First-principles data

Crystal & Symmetry & Method & Result \\
\hline
orthorhombic HfIn2 & No. 62 & r²SCAN & volume of the unit cell 262.7 Å³; number of atoms in the cell 12 \\
cubic Sc3GaN4 & No. 221 & PBEsol & unit cell volume 86.91 Å³; number of formula units Z 1 \\
monoclinic Nb5V & No. 12 & PBEsol & unit-cell volume (12 atoms) 201.6 Å³ \\
tetragonal Cs4SrCaMg2Bi4 & No. 121 & HSE06 & volume of the conventional unit cell 1040 Å³; number of atoms in the cell 24; volume per atom 43.32 Å³ \\